Calculated properties

Task: estimate the r2SCAN+rVV10 result for a film of Bi2SiO5(100) on AlGaAs2(112) [zincblende (110)].
Answer: interface separation energy 1.76 J/m² and closest atomic contact across the interface 1.82 Å

Task: estimate the r2SCAN+rVV10 result for orthorhombic C8H2Cl2N2O2 (space group Pnma, no. 62).
Answer: ΔE(VB1–VB2) 0.00 eV

Task: estimate the r2SCAN result for Sr2Cu4InSn3 (space group P-4m2).
Answer: mean atomic volume 22.0 Å³ per atom

Q: What does r2SCAN give for CaScZn2 (space group P4/mmm)?
A: The unscreened plasma energy of the conduction electrons is 4.66 eV, the minimum unscreened plasma energy over polarizations is 2.94 eV, the energy of the lowest plasmon mode is 12.37 eV, the −ε′/ε″ (633 nm) is 0.13, the solar absorptance αs (opaque) is 43 % and the VLT (10 nm film) is 33 %.

Task: estimate the r2SCAN+rVV10 result for orthorhombic Cs2Au2ZrTe4 (space group C222, no. 21).
Answer: absolute value of the nuclear quadrupole coupling constant of zirconium 4.96 MHz, max. NQR freq. (Zr) 1.49 MHz, principal component of the electric field gradient at the tellurium site 24.5 ×10²¹ V/m² and EFG asymmetry parameter η at the Te site 0.83

Task: estimate the r2SCAN+rVV10 result for triclinic C30H34Co2N4O8 (space group P-1, no. 2).
Answer: magnetic polarization J 0.10 T

Task: estimate the r2SCAN result for tetragonal CaSc2Pd9 (space group P4/mmm, no. 123).
Answer: principal component of the electric field gradient at the calcium site 0.12 ×10²¹ V/m², EFG asymmetry parameter η at the Ca site 0.00, absolute value of the nuclear quadrupole coupling constant of calcium 0.117 MHz, max. NQR freq. (Ca) 0.025 MHz, principal component of the electric field gradient at the scandium site -0.09 ×10²¹ V/m² and EFG asymmetry parameter η at the Sc site 0.00

Q: What does r2SCAN+rVV10 give for monoclinic PbGeTe2 (space group Pm, no. 6)?
A: The ΔEf is -0.22 eV atom⁻¹.

Q: What does r2SCAN+rVV10 give for orthorhombic Al4As2S3 (space group Imm2, no. 44)?
A: The ΔEf is -0.93 eV atom⁻¹.

Task: estimate the r2SCAN result for a dilute Mn solute in tetragonal Ca5Zn3 (space group I4/mcm, no. 140) (remark: it replaces Zn; with a chemical potential of -0.51 eV for the replaced atom).
Answer: heat of solution with respect to the pure elemental solute 0.58 eV

Q: What does PBEsol give for trigonal ordered Mg0.25Cd0.75S (space group P3m1, no. 156)?
A: The mean atomic volume is 24.2 Å³ per atom.

Q: What does r2SCAN+rVV10 give for tetragonal NaZn2AlSe4 (space group I-42m, no. 121)?
A: The me* (DOS) is 0.18 m₀, the effective density of states for electrons at T = 300 K is 1.9e+18 per cm³, the spacing of the two lowest CBs is 1.14 eV, the hole eff. mass is 0.96 m₀, the effective hole mass for density of states calculations is 1.1 m₀ and the effective DOS Nv (T = 300 K) is 2.9e+19 per cm³.

Q: What does DD-r2SCANH with spin-orbit coupling give for tetragonal AgZnPSe4 (space group I-4, no. 82)?
A: The theoretical band-gap energy is 2.70 eV.

Q: What does r2SCAN give for monoclinic Cs4Pt2S2TeSe (space group Cm, no. 8)?
A: The mean atomic volume is 32.5 Å³ per atom.

Q: What does r2SCAN+rVV10 give for rhombohedral Cs3Pa3US8 (space group R-3m, no. 166)?
A: The mean atomic volume is 30.9 Å³ per atom.

Task: estimate the r2SCAN result for orthorhombic Mg2Ag3Ga (space group Cmmm, no. 65).
Answer: principal component of the electric field gradient at the magnesium site -0.28 ×10²¹ V/m², EFG asymmetry parameter η at the Mg site 0.32, absolute value of the nuclear quadrupole coupling constant of magnesium 1.36 MHz, max. NQR freq. (Mg) 0.401 MHz, principal component of the electric field gradient at the gallium site 4.02 ×10²¹ V/m² and EFG asymmetry parameter η at the Ga site 0.14

Task: estimate the r2SCAN result for orthorhombic CaIr2In3 (space group Cmcm, no. 63).
Answer: unscreened plasma energy of the conduction electrons 3.66 eV, minimum unscreened plasma energy over polarizations 3.17 eV, energy of the lowest plasmon mode 11.75 eV, −ε′/ε″ (633 nm) 0.03, solar absorptance αs (opaque) 44 % and VLT (10 nm film) 37 %

Q: What does r2SCAN give for rhombohedral Rb3(B12H12)Br (space group R-3m, no. 166)?
A: The mean atomic volume is 12.2 Å³ per atom.

Task: estimate the r2SCAN+rVV10 result for orthorhombic SrThBr6 (space group Pmma, no. 51).
Answer: phonon free energy at 50 K 19 meV/atom, phonon free energy at 100 K 12 meV/atom, phonon free energy at 200 K -17 meV/atom, phonon free energy at 298 K -57 meV/atom, phonon free energy at 600 K -224 meV/atom and phonon free energy at 1000 K -506 meV/atom

Q: What does LDA give for cubic AgHgF3 (space group Pm-3m, no. 221)?
A: The mean density of states in a window of roughly ±0.2 eV centred on EF is 0.191 states/eV per atom.

Q: What does r2SCAN shifted to the HSE06 gap with spin–orbit coupling give for tetragonal Cs5AgPoO2 (space group P4/mmm, no. 123)?
A: The theoretical onset energy in excess of the band gap Eg is 0.37 eV, the energy at which direct absorption first reaches 10 per micrometre is 2.77 eV, the direct optical absorption coefficient α at λ = 589 nm is 0.00 per μm and the ideal PCE at 0.5 μm absorber thickness (direct transitions only) is 12.4 %.

Task: estimate the HSE06 result for the (11-20) surface of Mn2ZnC (space group R3m) (5.6 Å film).
Answer: net magnetization 1.52 μ_B/atom

Q: What does r2SCAN give for orthorhombic ScCu5Zn7 (space group Imm2, no. 44)?
A: The CIE 1976 lightness is 85, the a* coordinate in CIELAB color space is 2, the CIELAB yellow-blue coordinate b* is 14 and the chroma C* is 14.

Q: What does PBEsol+DMFT give for cubic Cr6PdPtN2 (space group Fm-3m, no. 225) ([001]–[110] shear strain: +6.75%)?
A: The maximum PM-phase persistent d-shell moment is 1.085 Bohr magnetons, the largest instantaneous d-shell moment m_inst is 2.320 Bohr magnetons and the m*/m_band is 2.173.